Computed values

| formula | symmetry | functional | remark | result |
|---|---|---|---|---|
| Ca4MnFeN4 | Cm | r²SCAN | not the ground state; doubtful | unit cell volume 310.4 Å³; number of atoms in the cell 20; volume per atom 15.52 Å³ |
| calcium scandium arsenide (CaScAs) | P4/nmm, tetragonal | LAK | - | unit-cell volume 144.0 Å³; number of atoms in the cell 6 |
| AcZn3N3 | P63/m | r²SCAN | - | unit cell volume (Z = 2) 214.3 Å³ |
| C10H16Li4N2O10 | P-1, triclinic | r2SCAN+rVV10 | - | unit cell volume (42 atoms) 349.0 Å³ |
| SrGeN2 | I-42d, tetragonal | r²SCAN | - | cell volume 229.2 Å³; number of formula units Z 4; volume per atom 14.33 Å³ |
| Ga2B3 | P-3 | r²SCAN | - | volume of the unit cell (Z = 4) 238.4 Å³ |
| magnesium cadmium telluride (MgCdTe2) | Pmc21, orthorhombic | GGA-PBEsol | - | conventional cell volume 270.2 Å³; number of formula units Z 2 |
| Y2Sc3In3N8 | Cmm2 | PET-OMAD-S (machine-learned potential) | - | unit cell volume 400.2 Å³; number of formula units Z 2; volume per atom 12.51 Å³ |
| CoMo3 intermetallic | R-3m, rhombohedral | PET-OMat-S (machine-learned potential) | not the ground state | conventional cell volume (hexagonal axes) 176.4 Å³; number of atoms in the cell 12 |
| calcium iridium copper carbide (Ca2IrCuC) | P4/mmm, tetragonal | SOGGA | - | volume of the conventional unit cell 95.07 Å³; number of atoms in the cell 5; volume per atom 19.01 Å³ |
| calcium nickel rhenium selenide (Ca3NiReSe7) | I4mm, tetragonal | PET-OMat-S (machine-learned potential) | - | cell volume 585.8 Å³; number of atoms in the cell 24 |
| ordered Si0.25Ge0.75TeI | P1, triclinic | BEEF-vdW | - | cell volume 498.7 Å³; number of atoms in the cell 12 |